DFT results

| formula | symmetry | method | result |
|---|---|---|---|
| CaCd2Sb2 | P-3m1, No. 164 | GGA-PBEsol | unit-cell volume 138.6 Å³; number of formula units Z 1 |
| IrPt6Ag3 | P3m1, No. 156 | r²SCAN | unit cell volume (10 atoms) 156.7 Å³ |
| NbMnFeAl | F-43m, No. 216 | SevenNet-0 (machine-learned potential) | unit cell volume 213.8 Å³; number of formula units Z 4; volume per atom 13.36 Å³ |
| Ti | Fm-3m, No. 225 | GGA-PBEsol | unit cell volume (4 atoms) 66.69 Å³ |
| BaAs3 | C2/m | r²SCAN | cell volume V (Z = 4) 449.1 Å³; volume per atom 28.07 Å³ |
| Mg4GeBr4 | P-43m, No. 215 | PET-OMat-S (machine-learned potential) | volume of the unit cell (Z = 1) 273.2 Å³ |
| PbZn3Se3Te | Imm2, No. 44 | r²SCAN | cell volume V (32 atoms) 861.1 Å³ |
| SnZnS2 | Cm, No. 8 | r²SCAN+D3(BJ) | unit cell volume (8 atoms) 176.9 Å³ |
| MgCd5Se4Te2 | P31m, No. 157 | r²SCAN | unit cell volume 365.2 Å³; number of formula units Z 1; volume per atom 30.44 Å³ |
| Ga2AsSb | Aem2 | SevenNet-0 (machine-learned potential) | volume of the conventional unit cell (32 atoms) 853.8 Å³ |
| LiTiON | P-3m1, No. 164 | r²SCAN+rVV10 | volume of the unit cell 78.00 Å³; number of atoms in the cell 8 |
| YInSe3 | Cm | HSE06+D3(BJ) | volume of the unit cell 274.9 Å³; number of atoms in the cell 10 |
| InAs | - | GGA-PBEsol | unit cell volume 226.0 Å³; number of formula units Z 4 |
| CuHg2GaSe3S | Cm, No. 8 | HSE | unit cell volume 395.4 Å³; number of formula units Z 2 |
| Ba2HfMoO6 | Fm-3m, No. 225 | GGA-PBEsol | conventional cell volume 542.1 Å³; number of atoms in the cell 40 |
| LaCuHf2O6 | P4/mmm | CHGNet 0.3.0 (machine-learned potential) | volume of the conventional unit cell (10 atoms) 136.9 Å³ |